Simulation summary

[a learned potential] non-crystalline MgSiLaON (20.3 at.% Mg, 17.8 at.% Si, 3.3 at.% La, 53.9 at.% O and 4.7 at.% N): density = 3.147 g/cm³, number density = 79.557 atoms/nm³, mean coordination of the cations = 4.675
[r2SCAN+rVV10 with HSE06 band edges] La₂Si₂O₇(011)/WO₃(001): valence offset (film less substrate) = 1.04 eV, conduction offset (film less substrate) = 6.33 eV
[r2SCAN] TiRhZn [P4mm, tetragonal]: Neel temperature = 124 K, mean field temperature = 287 K, Curie Weiss temperature = 283 K, magnon bandwidth = 453 meV
[r2SCAN] MgB2C6 [F222]: shear modulus = 98 GPa, Young's modulus = 244 GPa
[r2SCAN+rVV10] C7H4CoO2S [C2/c]: mean spins with what they induce (Co) = 3 μB
[r2SCAN] FePdCu [C2/m, monoclinic]: elastic constant (C44) = 86.9 GPa, elastic constant (C55) = 60.3 GPa, elastic constant (C66) = 87.0 GPa, elastic constant (C15) = 23.4 GPa, elastic constant (C25) = 5.6 GPa, elastic constant (C35) = -37.3 GPa
[r2SCAN] L12 MnPt₃ [Pm3̄m, cubic]: formation energy = -0.52 eV/atom
[r2SCAN + spin-orbit coupling] SrTiO₃ [P4mm, tetragonal], p-type transport: Seebeck coefficient at 900 K (doping 1e+18 per cm³) = 840 μV/K, Seebeck coefficient at 900 K (doping 1e+19 per cm³) = 642 μV/K, Seebeck coefficient at 900 K (doping 1e+20 per cm³) = 444 μV/K, Seebeck coefficient at 900 K (doping 1e+21 per cm³) = 249 μV/K
[r2SCAN] Cs₃La₃PuO₈ [R3̄m, rhombohedral]: magnetisation = 0.14 T
[r2SCAN] MgGa [P4/mmm]: mean Bader basin volume (Mg) = 6.7 Å³, mean Bader basin volume (Ga) = 30.1 Å³
[vdW-DF2] ReB₄ [P6₃/mmc, hexagonal]: elastic constant C33 = 914 GPa, elastic constant C44 = 131 GPa, elastic constant C66 = 211 GPa
[r2SCAN+rVV10 with HSE06 band edges] GeAsSe [C2/m, monoclinic], Va_As, Δμ at the growth limit of lowest defect ΔHf: formation energy with Fermi level in mid gap = 1.57 eV
[r2SCAN+rVV10] Sr₄SnSe₅ [I4, tetragonal]: mean Bader basin volume (Sr) = 19.5 Å³, mean Bader basin volume (Sn) = 25.7 Å³, mean Bader basin volume (Se) = 39.3 Å³
[r2SCAN] BaEu₂PtO₅ [P4̄b2, tetragonal], calculated at 300 K: lattice thermal conductivity = 2.1 W/(m K), isotopically pure lattice thermal conductivity = 2.1 W/(m K), lattice thermal conductivity in 100 nm grains = 1.9 W/(m K), lattice thermal diffusivity = 0.88 mm²/s, isochoric heat capacity = 2.43 MJ/(m³ K), heat capacity weighted anharmonic linewidth percent of frequency = 3.8
[r2SCAN] Sc₆SnSe₃ [P2₁/m, monoclinic]: net spin moment (with spin-orbit coupling) = 0.48 μB per formula unit
[PET-MAD-S 1.6 (machine-learned potential)] Mg2RuH6 [Fm-3m], (111) surface, 3.8 Å film: surface energy = 0.51 J/m2
[r2SCAN+rVV10] Pt3Au2Cu [P-3m1]: volume = 15.2 Å³/atom
[r2SCAN] K3Ir2O6F3 [R-3c]: density = 5.17 g/cm³, energy above competing phases = 185 meV/atom, cohesive energy = 4.09 eV/atom
[r2SCAN] SrCu₇O₁₂ [Im3̄, cubic]: electrons per atom (filled shells, Cu 3d) = 9.0, band centre from the Fermi level (filled shells, Cu 3d) = -3.28 eV, electrons per atom (filled shells, O 2p) = 5.0, band centre from the Fermi level (filled shells, O 2p) = -3.06 eV
[PBEsol] InGaAl₄As₄P₂ [Cm, monoclinic], using the InGaAl₄Sb₄P₂ cell parameters: median energy of the optical transitions = 3.466 eV
[r2SCAN] Ba₂InGa [Amm2, orthorhombic]: states at the Fermi level per eV per atom of its element (Ba 5d) = 0.72, states at the Fermi level per eV per atom of its element (In 5s) = 0.029, states at the Fermi level per eV per atom of its element (In 5p) = 0.75, states at the Fermi level per eV per atom of its element (Ga 4s) = 0.025, states at the Fermi level per eV per atom of its element (Ga 4p) = 0.82
[HSE06 + spin-orbit coupling] BaSb₃ [C2/m, monoclinic], p-type transport: highest power factor over relaxation time (300 K) = 0.35 ×10¹⁰ W/(m K² s), highest power factor over relaxation time (600 K) = 1.1 ×10¹⁰ W/(m K² s), highest power factor over relaxation time (900 K) = 2.1 ×10¹⁰ W/(m K² s)
[r2SCAN] RaRhIrO₆ [P312, trigonal]: formation energy = -1.36 eV/atom
[PBEsol] Au₃AgZn₄ [R3̄m, rhombohedral], external pressure of 20 GPa: lowest optical phonon at the zone centre (negative if imaginary) = 64.25 cm⁻¹